Calculated properties

r²SCAN+U predicts that FeTi3Sn2P6O24 (#1) has a magnitude of ms(Fe) with SOC of 3.44 μ_B and a total spin moment (SOC included) of 4.00 μB per formula unit.